Calculated properties

We ran OFR2 on orthorhombic Sc3Bi2Se in Immm and found that its conventional cell volume is 290.5 Å³ and its number of formula units Z is 2. When NaCuH3 in I4/mcm is calculated with r2SCAN, the unit cell volume (20 atoms) is 166.6 Å³ and the volume per atom is 8.330 Å³.